DFT results

HfTiP2 (P-3m1) was studied in DFT-r2SCAN, where its width of the energy range where the principal components of Re ε differ in sign equals 0.00 eV and its avg. Im ε_inter for λ from 800 to 2500 nm equals 36.
Within DFT-r2SCAN, Ba3Zn4Al2 (C2/m) is found to have a width of the energy range where the principal components of Re ε differ in sign of 0.00 eV and an avg. Im ε_inter for λ from 800 to 2500 nm of 34.
orthorhombic lanthanum platinum silicide La4Pt3Si (Pmm2, orthorhombic) was studied in DFT-r2SCAN, where its width of the energy range where the principal components of Re ε differ in sign equals 0.00 eV and its avg. Im ε_inter for λ from 800 to 2500 nm equals 29.
Within DFT-r2SCAN, rhombohedral intermetallic Y2IrZn16 (R3m, rhombohedral) is found to have a width of the energy range where the principal components of Re ε differ in sign of 0.00 eV and an avg. Im ε_inter for λ from 800 to 2500 nm of 56.
orthorhombic intermetallic LaCuGa4 (Cmcm, orthorhombic) was studied in DFT-r2SCAN, where its width of the energy range where the principal components of Re ε differ in sign equals 0.00 eV and its avg. Im ε_inter for λ from 800 to 2500 nm equals 61.
Within r2SCAN+rVV10, RhTe5 (Cmmm) is found to have a width of the energy range where the principal components of Re ε differ in sign of 0.42 eV and an avg. Im ε_inter for λ from 800 to 2500 nm of 49.
Within DFT-r2SCAN, V3SiC (Cmcm) is found to have a width of the energy range where the principal components of Re ε differ in sign of 0.00 eV and an avg. Im ε_inter for λ from 800 to 2500 nm of 45.
Within DFT-r2SCAN, tetragonal strontium nickel platinum nitride Sr2NiPtN (P4/mmm, tetragonal) is found to have a width of the energy range where the principal components of Re ε differ in sign of 0.40 eV and an avg. Im ε_inter for λ from 800 to 2500 nm of 11.
Pd3Cd2In (Cmmm) was studied in DFT-r2SCAN, where its width of the energy range where the principal components of Re ε differ in sign equals 0.00 eV and its avg. Im ε_inter for λ from 800 to 2500 nm equals 9.3.
orthorhombic intermetallic La2PdIn3 (Pmm2, orthorhombic) was studied in DFT-r2SCAN, where its width of the energy range where the principal components of Re ε differ in sign equals 0.00 eV and its avg. Im ε_inter for λ from 800 to 2500 nm equals 27.
Ca2BiS (R-3m) was studied in r2SCAN+rVV10, where its width of the energy range where the principal components of Re ε differ in sign equals 0.64 eV and its avg. Im ε_inter for λ from 800 to 2500 nm equals 4.3.
Within DFT-r2SCAN, rhombohedral magnesium platinum germanide Mg2Pt3Ge (R-3m, rhombohedral) is found to have a width of the energy range where the principal components of Re ε differ in sign of 0.00 eV and an avg. Im ε_inter for λ from 800 to 2500 nm of 40.
orthorhombic intermetallic BaAu3In3 (Pmmn, orthorhombic) was studied in DFT-r2SCAN, where its width of the energy range where the principal components of Re ε differ in sign equals 0.00 eV and its avg. Im ε_inter for λ from 800 to 2500 nm equals 47.
Within DFT-r2SCAN, Ca3RhN3 (Cmcm) is found to have a width of the energy range where the principal components of Re ε differ in sign of 0.14 eV and an avg. Im ε_inter for λ from 800 to 2500 nm of 2.8.
Within DFT-r2SCAN, hexagonal intermetallic LaMg6Zn4 (P-6m2, hexagonal) is found to have a width of the energy range where the principal components of Re ε differ in sign of 0.00 eV and an avg. Im ε_inter for λ from 800 to 2500 nm of 52.
ScMgRh2Ga2 (P-3m1) was studied in DFT-r2SCAN, where its width of the energy range where the principal components of Re ε differ in sign equals 0.00 eV and its avg. Im ε_inter for λ from 800 to 2500 nm equals 31.
Within DFT-r2SCAN, orthorhombic intermetallic BaMgPd2In4 (Amm2, orthorhombic) is found to have a width of the energy range where the principal components of Re ε differ in sign of 0.00 eV and an avg. Im ε_inter for λ from 800 to 2500 nm of 41.
Within DFT-r2SCAN, tetragonal platinum indium phosphide Pt8In2P (P4/mmm, tetragonal) is found to have a width of the energy range where the principal components of Re ε differ in sign of 0.00 eV and an avg. Im ε_inter for λ from 800 to 2500 nm of 37.
Within DFT-r2SCAN, SrLa5N6 (C2/m) is found to have a width of the energy range where the principal components of Re ε differ in sign of 0.05 eV and an avg. Im ε_inter for λ from 800 to 2500 nm of 2.2.
tetragonal AgAsSb2 (P4mm, tetragonal) was studied in DFT-r2SCAN, where its width of the energy range where the principal components of Re ε differ in sign equals 0.00 eV and its avg. Im ε_inter for λ from 800 to 2500 nm equals 79.
orthorhombic intermetallic Y6Ru5Ga (Immm, orthorhombic) was studied in DFT-r2SCAN, where its width of the energy range where the principal components of Re ε differ in sign equals 0.00 eV and its avg. Im ε_inter for λ from 800 to 2500 nm equals 46.
monoclinic intermetallic Au3AlSn2 (Pm, monoclinic) was studied in DFT-r2SCAN, where its width of the energy range where the principal components of Re ε differ in sign equals 0.00 eV and its avg. Im ε_inter for λ from 800 to 2500 nm equals 63.
Within DFT-r2SCAN, HfZr2 (Cmcm) is found to have a width of the energy range where the principal components of Re ε differ in sign of 0.00 eV and an avg. Im ε_inter for λ from 800 to 2500 nm of 40.
orthorhombic intermetallic BaAu (Cmcm, orthorhombic) was studied in DFT-r2SCAN, where its width of the energy range where the principal components of Re ε differ in sign equals 0.00 eV and its avg. Im ε_inter for λ from 800 to 2500 nm equals 17.